We ran RPBE on bixbyite In₂O₃ and found that its volume of the unit cell is 1118 Å³ and its number of atoms in the cell is 80.
When LiGaGe₂P₄ (I4̄2m, #121) is calculated with r²SCAN+rVV10, the cell volume is 317.1 Å³ and the number of atoms in the cell is 16.
We ran GFN1-xTB (tight binding) on WSSe (R3m) and found that its volume of the unit cell (hexagonal axes, 9 atoms) is 157.8 Å³.
When ZrSiO₄ (P4/nbm, #125) is calculated with MACE-MPA-0+D3(BJ) (machine-learned potential), the unit cell volume (Z = 2) is 119.8 Å³ and the volume per atom is 9.980 Å³.
We ran vdW-DF-C09 on VTaCSe₂ (P3m1, #156) and found that its unit cell volume is 79.62 Å³ and its number of atoms in the cell is 5.
When NiAs-type BaO is calculated with PBE+SOC, the unit cell volume is 83.69 Å³, the number of formula units Z is 2 and the volume per atom is 20.92 Å³.
When Al2GaB2P5 (Cm) is calculated with r²SCAN+rVV10, the unit cell volume (20 atoms) is 330.4 Å³.
We ran TM on Sr₃Ta₂HfO₉ (P3̄m1, #164) and found that its conventional cell volume (15 atoms) is 201.4 Å³.
When Ag₃Cu₃In₂ (Pmm2, #25) is calculated with optB88-vdW, the unit cell volume is 140.3 Å³ and the number of formula units Z is 1.
We ran r2SCAN meta-GGA on chalcopyrite CdGeP₂ (I4̄2d, #122) and found that its conventional cell volume (16 atoms) is 360.0 Å³.
When SrNi2Si2 (I4/mmm) is calculated with optB88-vdW, the conventional cell volume is 168.7 Å³ and the number of formula units Z is 2.
When Ti4InP3 (P63/mmc) is calculated with r2SCAN meta-GGA, the volume of the conventional unit cell (16 atoms) is 269.7 Å³.
We ran vdW-DF-cx on TiNBr (R3̄m, #166) and found that its volume of the unit cell (hexagonal axes) is 288.7 Å³ and its number of atoms in the cell is 18.
We ran SevenNet-0 (machine-learned potential) on TiIrNi₂Ge₂ (P4mm, #99) and found that its cell volume is 82.86 Å³ and its number of atoms in the cell is 6.
When SnSe (F-43m) is calculated with rev-vdW-DF2, the unit cell volume (Z = 4) is 304.9 Å³ and the volume per atom is 38.11 Å³.
We ran PET-OMat-S+D3(BJ) (machine-learned potential) on Ta3VO10 (P1) and found that its volume of the conventional unit cell (14 atoms) is 163.4 Å³.
We ran r2SCAN meta-GGA on gamma′-Fe₃NiN and found that its unit cell volume is 53.40 Å³ and its number of formula units Z is 1.
We ran GGA-PBEsol on HgCd6S7 (R3m) and found that its conventional cell volume (hexagonal axes) is 1047 Å³ and its number of formula units Z is 3.
We ran r2SCAN meta-GGA on ZrBeSi (I4₁md, #109) and found that its cell volume V (Z = 4) is 175.1 Å³.
When Ni₆Sn₂BiSb (Pmm2, #25) is calculated with GGA-PBEsol, the unit cell volume (10 atoms) is 155.4 Å³.
When pyrochlore Nd₂Zr₂O₇ is calculated with r2SCAN meta-GGA, the volume of the conventional unit cell is 1228 Å³, the number of atoms in the cell is 88 and the volume per atom is 13.96 Å³.
When La₂PdIrMg₄ (Amm2, #38) is calculated with PET-OMAD-S (machine-learned potential), the unit cell volume is 365.1 Å³ and the number of atoms in the cell is 16.
When YPtSiGe (Amm2, #38) is calculated with r2SCAN meta-GGA, the cell volume is 601.9 Å³ and the number of formula units Z is 8.
When ZnRh₂SnO₆ (P3̄m1, #164) is calculated with r²SCAN+rVV10, the unit cell volume (10 atoms) is 111.7 Å³ and the volume per atom is 11.17 Å³.